| Crystal | Space group | Method | Remark | Result |
|---|---|---|---|---|
| BeHg4S4Te | R3m | r2SCAN | - | mass per unit volume 7.000 g/cm^3; average nearest-neighbor distance 2.434 angstrom; a 4.112 angstrom; lattice constant c 51.87 angstrom; average nearest-neighbor distance at the 4-coordinate Hg site 2.611 angstrom |
| amorphous 69.3TiO$_2$-30.7Al$_2$O$_3$ (mol%) | - | r2SCAN+rVV10 | a learned potential made the glass | dens. 3.64 g/cm^3 |
| Ti$_2$NbAl$_2$ | #31 | r2SCAN | - | mass per unit volume 4.89 g/cm^3; signed distance to the hull of all other phases (positive above) 23 meV per atom; cohesive energy 4.98 eV per atom; total density of states (TDOS) at E$_F$ 0.49 per eV per atom |
| Cd$_2$Sc$_2$O$_5$ | #38 | r2SCAN | - | mass per unit volume 5.58 g/cm^3; signed distance to the hull of all other phases (positive above) 36 meV per atom; cohesive energy 5.38 eV per atom |
| Cu$_4$AlGaS$_6$ | #8 | r2SCAN | - | mass per unit volume 4.142 g/cm^3; average nearest-neighbor distance 2.258 angstrom; a 6.467 angstrom; unit-cell edge length b 11.16 angstrom; lattice constant c 6.466 angstrom; conventional unit cell angle β 111.1 degrees |
| KSbTeO$_6$ | #74 | r2SCAN | - | mass per unit volume 4.88 g/cm^3; signed distance to the hull of all other phases (positive above) -79 meV per atom; cohesive energy 4.02 eV per atom |
| Ti$_2$Mo$_3$Si$_3$ | #87 | r2SCAN | - | mass per unit volume 6.70 g/cm^3; signed distance to the hull of all other phases (positive above) -19 meV per atom; cohesive energy 5.65 eV per atom; total density of states (TDOS) at E$_F$ 0.64 per eV per atom |
| Cs$_2$SiH$_6$ | #225 | r2SCAN | - | mass per unit volume 3.22 g/cm^3; signed distance to the hull of all other phases (positive above) -111 meV per atom; cohesive energy 2.51 eV per atom |
| LaBi3In4O12 | Pm | HSE06 | - | mass per unit volume 8.531 g/cm^3; average nearest-neighbor distance 2.182 angstrom; a 5.615 angstrom; unit-cell edge length b 8.164 angstrom; lattice constant c 6.018 angstrom; conventional unit cell angle β 90.78 degrees |
| TiPtO$_4$ | #109 | HSE06 | - | mass per unit volume 8.050 g/cm^3; average nearest-neighbor distance 1.939 angstrom; a 6.469 angstrom; lattice constant c 6.052 angstrom; average nearest-neighbor distance at the 6-coordinate Ti site 1.948 angstrom |
| Na$_2$Cu(SO$_4$)$_2$·6H$_2$O | #14 | r2SCAN+U+rVV10 | - | mass per unit volume 2.34 g/cm^3; signed distance to the hull of all other phases (positive above) 7 meV per atom |
| amorphous 94.7SiO$_2$·5.3Li$_2$O | - | r2SCAN+rVV10 | a learned potential made the glass | dens. 2.28 g/cm^3 |